formula, symmetry, method, net moment [μB per formula unit]
BaCoCm2S5, "I4/mcm, no. 140", DFT (r2SCAN), 0.00
CmPSe4, "P-1, no. 2", r2SCAN+rVV10, 0.00
CmFeC2, "Amm2, no. 38", DFT (r2SCAN), 0.00
Bi2CmO4At, "P4/mmm, no. 123", DFT (r2SCAN), 0.00